Calculated properties

According to PET-OMAD-S (machine-learned potential), B3NPAs (P3m1) has a unit cell volume (Z = 1) of 62.23 Å³.

According to MACE-MPA-0 (machine-learned potential), Bi2OS2 (Cmc21) (remark: doubtful: it relaxed to a cell whose proportions differ from the given one's by over 8%) has a volume of the unit cell (Z = 4) of 474.9 Å³.

According to Tersoff (force field), ordered Ge0.375Si0.625 (Cm) has a cell volume (16 atoms) of 335.2 Å³.

At the GGA-PBE level, Mg2Cd2HgTe5 (P3m1) shows a unit-cell volume of 714.1 Å³, a number of formula units Z of 2 and a volume per atom of 35.71 Å³.